DFT results

Within DFT-HSE06, LaZnSiH (P4/nmm) is found to have a theoretical density of 5.74 g/cm3 and a decomposition energy (negative if stable) of 47 meV per atom. Within r2SCAN+U, Co1 O10 P2 V2 (P2<sub>1</sub>/c) is found to have an elastic constant C<sub>44</sub> of 72.3 GPa, an elastic constant C<sub>55</sub> of 66.1 GPa, an elastic constant C<sub>66</sub> of 75.7 GPa, an elastic constant C<sub>15</sub> of 37.2 GPa, an elastic constant C<sub>25</sub> of 2.7 GPa and an elastic constant C<sub>35</sub> of 34.6 GPa.